Computed values

With r2SCAN+rVV10, we obtain for I41/amd tin(101) on I4/mmm hafnium dihydride (101), lattice match 2 a work of separation of 1.91 J/m², a shortest distance across of 2.77 Å and a contact potential of 0.456 eV.

Calculations on the (001) surface of CuCd2GaSe4 [I-42m] (ending in half a plane of Cd over 2 Se, from the bulk band edges) with r2SCAN+rVV10 yield a surface ionization energy of 4.86 eV.

With r2SCAN, we obtain for the delta-strontium metasilicate (011) surface (outermost layer O, subsurface Sr) a filled surface states above valence top of 0.64 eV, an empty surface states below conduction bottom of 0.15 eV and a tensile surface stress averaged over directions of 0.5 N/m.

Calculations on the Mo_Ta defect (site 3 of 3) in rhombohedral WTa3O6 [R3] (substituted fraction x = 1/12) with PBEsol yield a density of states within about 0.4 eV of the Fermi level of 0.417 states/eV per atom.

With r2SCAN, we obtain for orthorhombic Ni5Si2 [Cccm] an elastic constant (C11) of 319 GPa, an elastic constant (C12) of 178 GPa, an elastic constant (C13) of 184 GPa, an elastic constant (C22) of 337 GPa, an elastic constant (C23) of 131 GPa and an elastic constant (C33) of 343 GPa.

Calculations on tetragonal ordered NaIn0.5Ga0.5Te2 [I-4] with r2SCAN + spin-orbit coupling yield a valence spin splitting of 14 meV, a valence spin splitting coefficient α of 0.28 eV Å and a conduction spin splitting of 0.00 meV.

Calculations on orthorhombic Co7Fe [Immm] with r2SCAN yield a wavelength (dip in reflectance) of 620 nm and a reflectance (dip in reflectance) of 44 %.

With r2SCAN, we obtain for NaCaGeO3(OH) [P21] a field gradient Vzz (Na) of 2.03 ×10²¹ V/m², a field gradient's asymmetry (Na) of 0.45, a quadrupole coupling size (Na) of 5.10 MHz, a highest NQR line (Na) of 2.63 MHz, a field gradient Vzz (Ca) of -1.66 ×10²¹ V/m² and a field gradient's asymmetry (Ca) of 0.41.